First-principles data

Compound & Symmetry & Theory & Result \\
\hline
GeO2 & R32 & PBE & unit-cell volume (hexagonal axes) 530.2 Å³; number of formula units Z 9 \\
KLi$_2$AcCl$_6$ & R3 & r2SCAN+rVV10 & conventional cell volume (hexagonal axes) 705.3 Å³; number of atoms in the cell 30 \\
Ti$_2$Te & P6$_3$/mmc & HSE06 & unit-cell volume 118.2 Å³; number of atoms in the cell 6 \\
Li$_2$CuSb & P6$_3$/mmc & PBEsol & volume of the unit cell (8 atoms) 141.2 Å³ \\